{"compound": "SrCF", "space_group": "C2/m", "system": "S on F's site", "method": "r²SCAN with HSE06 band edges", "E(+/3+) - E_VBM [eV]": 0.60, "E_CBM - E(+/3+) [eV]": 4.42, "E(-/+) - E_VBM [eV]": 2.84, "E_CBM - E(-/+) [eV]": 2.17}
{"compound": "chalcopyrite CuAlS2", "space_group": "I-42d", "system": "interstitial H", "method": "r²SCAN with HSE06 band edges", "remark": "further charges may be stable", "E(-/+) - E_VBM [eV]": 1.31, "E_CBM - E(-/+) [eV]": 1.85}
{"compound": "a-Al3NO3", "system": "O antisite on the N site, mean over sites", "method": "HSE06 hybrid DFT", "remark": "this method failed its lab check in oxides; a learned potential made the glass; the carrier often lies away from the defect", "E(0/+) - E_VBM [eV]": 4.40, "E_CBM - E(0/+) [eV]": 0.17, "E(-/0) - E_VBM [eV]": 3.92, "E_CBM - E(-/0) [eV]": 0.65, "E(-/+) - E_VBM [eV]": 4.16, "E_CBM - E(-/+) [eV]": 0.41}
{"compound": "zircon-type ZrSiO4", "system": "complex of H in an interstitial position and H in an interstitial position", "method": "r2SCAN meta-GGA", "E(0/2+) - E_VBM [eV]": 2.93, "E(2-/0) - E_VBM [eV]": 4.77}
{"compound": "AgGaS2", "space_group": "Pna21", "system": "Si on Ga's site", "method": "r²SCAN with HSE06 band edges", "E(0/+) - E_VBM [eV]": 2.35, "E_CBM - E(0/+) [eV]": 0.03}
{"compound": "a-Y2O3", "system": "Cl-on-O substitution, mean over sites", "method": "HSE06 hybrid DFT", "remark": "this method failed its lab check; a learned potential made the glass; the carrier often lies away from the defect", "E(0/+) - E_VBM [eV]": 4.59, "E_CBM - E(0/+) [eV]": 0.61, "E(-/0) - E_VBM [eV]": 4.62, "E_CBM - E(-/0) [eV]": 0.57, "E(-/+) - E_VBM [eV]": 4.61, "E_CBM - E(-/+) [eV]": 0.59}
{"compound": "La3SbS6", "space_group": "Cmc21", "system": "Sn-on-Sb substitution", "method": "HSE06 hybrid DFT", "E(-/+) - E_VBM [eV]": 0.98, "E_CBM - E(-/+) [eV]": 1.01}
{"compound": "Cd2GeSiP4", "space_group": "I-4", "system": "Al-on-Ge substitution", "method": "r²SCAN with HSE06 band edges", "E(-/0) - E_VBM [eV]": 0.03, "E_CBM - E(-/0) [eV]": 2.05}